Calculated properties

formula & space group & case & theory & remark & result & measured \\
\hline
TlNiRhCl6 & P312 & - & HSE & - & calculated direct gap Eg^dir 3.27 eV; calculated band gap with SOC 3.03 eV & - \\
orthorhombic PuCuCaS3 & Cmcm, no. 63 & - & r²SCAN & - & m(Pu) 4.72 μ_B & - \\
tetragonal LuOI & P4/nmm, no. 129 & conduction electrons & r2SCAN + spin-orbit coupling & - & Seebeck coefficient at 600 K and a carrier concentration of 1e+18 cm⁻³ -724 μV/K; Seebeck coefficient at 600 K and a carrier concentration of 1e+19 cm⁻³ -526 μV/K; Seebeck coefficient at 600 K and a carrier concentration of 1e+20 cm⁻³ -328 μV/K; Seebeck coefficient at 600 K and a carrier concentration of 1e+21 cm⁻³ -132 μV/K & - \\
hexagonal MgScB4 & P6/mmm, no. 191 & - & r²SCAN & - & Vzz(Sc) 1.46 ×10²¹ V/m²; Sc quadrupolar asymmetry parameter ηQ 0.00; Sc quadrupolar coupling magnitude 7.77 MHz; position of the highest-frequency peak in the scandium NQR spectrum 1.67 MHz; Vzz(Mg) -0.19 ×10²¹ V/m²; Mg quadrupolar asymmetry parameter ηQ 0.00 & - \\
orthorhombic ordered Ba0.5Ca0.5ZrO3 & Cmmm, no. 65 & - & r²SCAN & - & energy separation between the two highest valence bands 0.01 eV & - \\
ScAu2Sb & P4/mmm & 121Sb Mössbauer spectrum & r²SCAN & - & Sb isomer shift δ (vs. InSb) -0.83 mm/s; e²qQ for Sb -18.45 mm/s; Vzz(Sb) 42.1 ×10²¹ V/m²; Sb quadrupolar asymmetry parameter ηQ 0.00 & - \\
orthorhombic B4P2AsSb & Pmm2, no. 25 & - & r²SCAN & - & unit-cell edge length a 3.368 Å; b 6.745 Å; length of lattice vector c 4.793 Å & - \\
monoclinic Mn2MgS4 & P2/m, no. 10 & - & r²SCAN & - & B0 44 GPa & - \\
ScVB4 & P6/mmm & - & r²SCAN & - & reflectance at 450 nm 49 %; reflectance at 550 nm 56 %; reflectance at 633 nm 58 %; reflectance at 650 nm 58 % & - \\
tetragonal CuCoCaGe2 & I-4m2, no. 119 & - & r2SCAN + spin-orbit coupling & - & orbital magnetic moment of cobalt with spins along [110] 0.079 μ_B & - \\
triclinic GaInZnSe2S2 & P1, no. 1 & hole transport & r2SCAN + spin-orbit coupling & - & Seebeck coefficient at 600 K and a carrier concentration of 1e+18 cm⁻³ 685 μV/K; Seebeck coefficient at 600 K and a carrier concentration of 1e+19 cm⁻³ 488 μV/K; Seebeck coefficient at 600 K and a carrier concentration of 1e+20 cm⁻³ 296 μV/K; Seebeck coefficient at 600 K and a carrier concentration of 1e+21 cm⁻³ 136 μV/K & - \\
trigonal Mo2Si & P-31m, no. 162 & - & PET-OMAD-S (machine-learned potential) & - & ΔEf 0.29 eV/atom & - \\
B2 CoHf & Pm-3m, no. 221 & (210)-oriented surface & r²SCAN & - & work function φ 3.91 eV & - \\
monoclinic VFrP2S7 & C2, no. 5 & - & r2SCAN+rVV10 & - & distance to the convex hull 0.0 meV/atom; density 3.34 g/cm^3; E_form (SOC) -0.775 eV/atom & - \\
Eu(OH)Br & C2/m & - & r²SCAN & - & dNN(O–H) 0.96 Å; dNN(Eu–O) 2.45 Å; dNN(H–Br) 2.88 Å & - \\
L12 Ni3Pt & Pm-3m, no. 221 & Ta_Ni defect, 1/24 substitution & GGA-PBEsol & - & density of states within about 0.4 eV of the Fermi energy 1.499 states/eV per atom; near-EF spin polarization -41.86 %; total spin magnetic moment of the cell 14.51 μ_B; maximum local spin moment 0.687 μ_B & - \\
tetragonal Fe2B & - & under 8 GPa & r²SCAN & - & unit-cell edge length a 5.038 Å; length of lattice vector c 4.190 Å; density 7.651 g/cm^3; avg. NN distance rNN 2.131 Å; shortest center-to-vertex distance in the Fe coordination polyhedron 2.149 Å; largest Fe–ligand distance in the first coordination shell 2.687 Å & Fe2B (CuAl2 type, I4/mcm) at ambient pressure: a = 5.078 Å; Fe2B (tetragonal, I4/mcm) at ambient pressure: density 7.3 g/cm³ \\
Ba2Au2In & P4/mbm & - & r²SCAN & - & reflectance at 450 nm 43 %; reflectance at 550 nm 45 %; reflectance at 633 nm 45 %; reflectance at 650 nm 48 % & - \\
rhombohedral NbCsF6 & R-3, no. 148 & conduction electrons & r2SCAN + spin-orbit coupling & The electrons are so heavy that they may hop rather than move in bands, which the calculation assumes & Seebeck coefficient at 300 K and a carrier concentration of 1e+18 cm⁻³ -832 μV/K; Seebeck coefficient at 300 K and a carrier concentration of 1e+19 cm⁻³ -633 μV/K; Seebeck coefficient at 300 K and a carrier concentration of 1e+20 cm⁻³ -435 μV/K; Seebeck coefficient at 300 K and a carrier concentration of 1e+21 cm⁻³ -235 μV/K & - \\
scheelite-type HfGeO4 & - & - & r2SCAN with spin-orbit coupling & - & proportion of Rashba-type spin texture at the CB edge calculated with r²SCAN 0.00 %; valley splitting at the valence band maximum (r2SCAN) 0.000 meV & - \\
tetragonal Zn2AuPd & P4/mmm, no. 123 & (001)-oriented surface, top layer Zn, then Pd & r²SCAN & - & work function φ 3.59 eV & - \\
TiRh2Ge2 & I4/mmm & - & LDA & - & density of states within about 0.2 eV of the Fermi energy 0.599 states/eV per atom & - \\
BaCaMgAsP & Cmc21 & Li on Mg's site, in the growth that favours it most & r2SCAN+rVV10 with HSE06 band edges & - & formation energy at the VBM for charge state 0 0.81 eV; formation energy at the VBM for charge state -1 0.83 eV & - \\
orthorhombic NH4CdBr3 & Pnma, no. 62 & - & HSE & - & calculated band gap 4.06 eV & - \\